{"compound": "CrAsS4", "space_group": "C2/m", "method": "rev-vdW-DF2", "remark": "other calculations of this phase find no net moment", "total magnetic moment [μB/formula unit]": 2.36}
{"compound": "marcasite-type OsP2", "method": "PBE", "total magnetic moment [μB/formula unit]": 0.00}
{"compound": "CoLaC2", "space_group": "Amm2", "method": "r2SCAN", "total magnetic moment [μB/formula unit]": 0.00}
{"compound": "Co2ZnO4", "space_group": "Fd-3m", "method": "r2SCAN", "total magnetic moment [μB/formula unit]": 0.00}
{"compound": "Gd2VO4(AsO4)", "space_group": "I-4m2", "method": "r2SCAN", "remark": "the magnetic order is undecided", "total magnetic moment [μB/formula unit]": 0.00}
{"compound": "W4ZrO12", "space_group": "I4/mmm", "method": "r2SCAN", "total magnetic moment [μB/formula unit]": 0.00}
{"compound": "CuRu2O6", "space_group": "P42/mnm", "method": "r2SCAN", "total magnetic moment [μB/formula unit]": 0.01}
{"compound": "NiMn3Ca2As4", "space_group": "P-4m2", "method": "N12", "remark": "another spin order may be lower", "total magnetic moment [μB/formula unit]": 9.93}
{"compound": "PbLuCuS3", "space_group": "Cmcm", "method": "rev-vdW-DF2", "total magnetic moment [μB/formula unit]": 0.00}
{"compound": "TiYO3", "space_group": "R3c", "method": "PBEsol", "total magnetic moment [μB/formula unit]": 1.0}
{"compound": "Sc3Ru2Au", "space_group": "P-3m1", "method": "r2SCAN", "total magnetic moment [μB/formula unit]": 0.00}
{"compound": "Ni5Ga3Ge2", "space_group": "Cmcm", "method": "r2SCAN", "total magnetic moment [μB/formula unit]": 0.00}
{"compound": "K2InAlS4", "space_group": "I-4", "method": "r2SCAN", "total magnetic moment [μB/formula unit]": 0.00}
{"compound": "Ni9Li36Ge2O31", "space_group": "C2", "method": "r2SCAN+U", "remark": "the magnetic order is undecided", "total magnetic moment [μB/formula unit]": 6.00}
{"compound": "Li2PdC3", "space_group": "P-3m1", "method": "r2SCAN", "total magnetic moment [μB/formula unit]": 0.00}
{"compound": "InZrIr2", "space_group": "R-3m", "method": "r2SCAN", "total magnetic moment [μB/formula unit]": 0.95}
{"compound": "Nb15IrS32", "space_group": "P1", "method": "r2SCAN+rVV10", "total magnetic moment [μB/formula unit]": 0.00}
{"compound": "K3TlAg4F16", "space_group": "P422", "method": "r2SCAN", "remark": "the magnetic order is undecided", "total magnetic moment [μB/formula unit]": 0.00}
{"compound": "Hf2LaNaS6", "space_group": "C2/m", "method": "r2SCAN", "total magnetic moment [μB/formula unit]": 0.00}
{"compound": "Ni3Pd3PtFe", "space_group": "P-4m2", "method": "PBE", "remark": "another spin order may be lower", "total magnetic moment [μB/formula unit]": 6.43}
{"compound": "NiIrSrBaO6", "space_group": "F-43m", "method": "PBEsol", "remark": "another spin order may be lower", "total magnetic moment [μB/formula unit]": 4.91}
{"compound": "CoMgRbF6", "space_group": "Imma", "method": "PBE+U", "total magnetic moment [μB/formula unit]": 0.00}
{"compound": "antiperovskite PtMn3N", "space_group": "Pm-3m", "method": "HSE06", "remark": "not the ground state", "total magnetic moment [μB/formula unit]": 12.03}
{"compound": "CoSi", "space_group": "P6/mmm", "method": "r2SCAN", "total magnetic moment [μB/formula unit]": 0.00}